First-principles data

Within r2SCAN, ScRh2Sb (Fm-3m) is found to have a conventional cell volume of 264.3 Å³ and a number of formula units Z of 4.

RhNi$_7$ (Fm$\bar{3}$m, #225) was studied in PET-OMat-S (machine-learned potential), where its unit cell volume equals 361.1 Å³, its number of formula units Z equals 4 and its volume per atom equals 11.29 Å³.

YNi$_4$Sn (Cmmm, #65) was studied in HSE06, where its volume of the conventional unit cell equals 180.4 Å³, its number of atoms in the cell equals 12 and its volume per atom equals 15.03 Å³.

Within MS2, BGO (Bi$_4$Ge$_3$O$_{12}$) is found to have a unit cell volume (Z = 4) of 1161 Å³ and a volume per atom of 15.27 Å³.

Nb$_2$SnC MAX phase was studied in B3LYP, where its unit cell volume (Z = 2) equals 130.0 Å³.

Within LDA, MnS2 (Pa-3) is found to have a unit-cell volume of 156.9 Å³ and a number of formula units Z of 4.

Within r2SCAN, TiCuB (Cmcm, #63) is found to have a unit cell volume (Z = 4) of 129.5 Å³.

MgCdSn$_2$O$_4$ (Pm, #6) was studied in MACE-MPA-0 (machine-learned potential), where its volume of the unit cell equals 135.9 Å³ and its number of atoms in the cell equals 8.

Within r2SCAN, Ba3ScAl2O8 (C2/m) is found to have a cell volume (28 atoms) of 420.6 Å³.

Li$_6$O$_2$ClI (P4/mmm, #123) was studied in PBE+D3(BJ), where its unit cell volume equals 125.3 Å³ and its number of formula units Z equals 1.

Within HSE06, CuSbTe$_2$ (Cmmm, #65) is found to have a volume of the conventional unit cell of 203.9 Å³ and a number of atoms in the cell of 8.

SrMgDySbO$_6$ (F$\bar{4}$3m, #216) was studied in SevenNet-0 (machine-learned potential), where its cell volume (Z = 4) equals 575.9 Å³ and its volume per atom equals 14.40 Å³.